First-principles data

* Cd2GeAs4 in #62: DFT-r2SCAN energy above hull 2 meV/atom, cohesive energy 2.65 eV/atom, density 5.72 g/cm³
* ScZrTiOs3 in #99: DFT-r2SCAN volume 16.2 Å³ per atom
* TaAuZn2 in P4/mmm: DFT-r2SCAN width of hyperbolic range 0.00 eV, mean interband ε2 from 800 to 2500 nm 34
* K3Ge(OH)S3·H2O in P-1, O vacancy, site 2i at 0.46 0.51 0.21, in equilibrium with the phases into which the crystal would decompose: r2SCAN with HSE06 band edges (remark: further charges may be stable) formation energy with Fermi level in mid gap 1.24 eV
* ZrCuGe2 in #129: DFT-r2SCAN states at the Fermi level 0.40 per eV per atom
* NaBaCoH6 in #216, +2.25% shear strain between [110] and [001]: DFT-HSE06 (remark: doubtful) mean electron effective mass 1.05 electron masses
* FeSn2 in #140: DFT-r2SCAN highest mode slope 5.3 cm-1/GPa, highest mode Gruneisen parameter 2.14, least Gruneisen parameter of modes from 50 cm-1 1.4, bulk modulus 80 GPa
* CaVCl4 in C2/m: r2SCAN+U+rVV10 site moments (V) 2.51 μB